Simulation summary

CdZn3Te4 (Pm); hybrid DFT (HSE06); calculated energy band gap: 1.98 eV
Pb3(AsO4)2 (R-3m, rhombohedral); DFT (r2SCAN); calculated energy band gap: 3.52 eV